DFT results

Task: estimate the r²SCAN shifted to the HSE06 gap result for K3Ti(O2)2F3 (Cmcm).
Answer: real part of the refractive index for E ∥ a at 589 nm 1.69, refractive index along the b axis at 589 nm 1.62 and index of refraction along c at a wavelength of 589 nm 1.50